Calculated properties

Within PET-OMAD-S (machine-learned potential), TiMoN in P21/c, #14 is found to have a conventional cell volume of 142.5 Å³ and a number of atoms in the cell of 12.